DFT results

We ran r2SCAN on tetragonal Al₄RhRu (P4/mmm, no. 123) and found that its √⟨v_F²⟩ is 3.35 10⁵ m/s, its plasma energy along the a direction is 2.48 eV, its Drude plasma frequency for E ∥ b is 2.48 eV and its c-axis plasma frequency is 2.40 eV.

When trigonal Nb₃SnNa₂O₉ (P3c1, no. 158) is calculated with r2SCAN, the √⟨v_F²⟩ is 4.59 10⁵ m/s.

We ran r2SCAN on cubic Ni₃Si (Pm-3m, no. 221) and found that its √⟨v_F²⟩ is 1.66 10⁵ m/s, its plasma energy along the a direction is 1.96 eV, its Drude plasma frequency for E ∥ b is 1.96 eV and its c-axis plasma frequency is 1.96 eV.

We ran r2SCAN on hexagonal AuAg₄Sr (P-6m2, no. 187) and found that its √⟨v_F²⟩ is 9.52 10⁵ m/s, its plasma energy along the a direction is 5.31 eV, its Drude plasma frequency for E ∥ b is 5.31 eV and its c-axis plasma frequency is 7.77 eV.